First-principles data

| Crystal | Space group | Functional | Result |
|---|---|---|---|
| AlBiO<sub>4</sub> | Cmmm | r2SCAN+rVV10 | unit cell volume (Z = 2) 134.2 Å³; volume per atom 11.18 Å³ |
| 3C-GaP | - | DFT-r2SCAN | cell volume V 161.7 Å³; number of atoms in the cell 8; volume per atom 20.22 Å³ |